Computed values

Ta44CrB90 in C2/m was studied in r²SCAN (remark: the magnetic order is undecided), where its total spin moment equals 3.06 μB per formula unit.